Simulation summary

r²SCAN gives tetragonal Pd9ScCa2 (P4/mmm) an energy of formation of -0.64 eV per atom. r²SCAN+U gives tetragonal V3Li2O5 (P41) a volume of 9.0 Å³ per atom. HSE06 with spin–orbit coupling gives holes in schiavinatoite (NbBO4) a highest power factor over relaxation time (300 K) of 9.7 ×10¹⁰ W/(m K² s), a highest power factor over relaxation time (600 K) of 24 ×10¹⁰ W/(m K² s) and a highest power factor over relaxation time (900 K) of 43 ×10¹⁰ W/(m K² s). HSE gives triclinic C20H11Br2NO2 (P-1) a calculated band gap of 2.51 eV. PET-OMAD-S (machine-learned potential) predicts that rhombohedral Ir4Sb4TeSe3 (R3) has a lowest optical phonon at the zone centre (negative if imaginary) of 89.17 cm⁻¹. r²SCAN gives monoclinic Mo4Nd2BaO16 (C2/c) a shear modulus of 28.5 GPa, a Young's modulus of 72.1 GPa, a Poisson ratio of 0.27, a density of 5.29 g/cm³, a hydrostatic bulk modulus of 49.3 GPa and a universal anisotropy index of 0.48. r²SCAN gives NaAl2TaN4 (R-3m) a net moment of 0.00 μB per atom. r²SCAN gives the Ge 3d core level of Sn7GeO16 (Immm) (reference: germanium, in space group 227) a binding energy from the valence band top of 29.42 eV, a binding energy shift of 0.06 eV, an initial state part of the shift of -0.85 eV and a screening part of the shift of 0.91 eV. r²SCAN+rVV10 predicts that rhombohedral NpY3Cs4Se8 (R-3m) has an energy above hull of 3 meV/atom, a cohesive energy of 4.65 eV/atom, a density of 5.33 g/cm³ and a formation energy with spin-orbit coupling of -1.968 eV/atom. r²SCAN predicts that trigonal LiRbSeF6 (P312) has an electron mass (in the ab plane) of 1.6 m_e and an electron mass (along c) of 2.4 m_e. r²SCAN with HSE06 band edges gives a native bismuth interstitial (Bi_i) in tetragonal BiAg3O3 (I41) (at the chemical potentials of the host's decomposition phases) (remark: further charges may be stable) a formation energy with Fermi level at valence band top (charge +2) of 1.91 eV, a formation energy with Fermi level at valence band top (charge +1) of 2.76 eV, a formation energy with Fermi level at valence band top (charge 0) of 4.39 eV and a formation energy with Fermi level at valence band top (charge -1) of 6.07 eV. r²SCAN gives Zr2PdZn (I4/mmm) a permittivity at 633 nm (ε1) of -9.7 and a permittivity at 633 nm (ε2) of 11. r²SCAN+D4 gives tetragonal B2PSb (P-4m2) ([110]–[001] shear strain: +3.38%) an energy relative to the unstrained cell of 7.109 meV/atom and a shear stress of 4.651 GPa. r²SCAN predicts that rhombohedral AuHf2P (R-3m) (remark: metallic, and in good metals electrons carry most of the heat) has a bulk over shear modulus of 2.27, a longitudinal sound speed of 4.24 km/s, a transverse sound speed of 2.23 km/s, a mean sound speed of 2.50 km/s, a Debye temperature of 277 K and a minimum lattice thermal conductivity of 0.67 W/(m K). HSE06+D3(BJ) predicts that monoclinic Ca2Ba2IBr7 (Cm) has a bulk modulus of 16 GPa. r²SCAN predicts that monoclinic W4Zn3CdO16 (P2) has a lowest optical phonon at the zone centre (negative if imaginary) of 69.26 cm⁻¹, a mean electronic relative permittivity of 4.803 and a long-wavelength refractive index (mean over directions) of 2.192.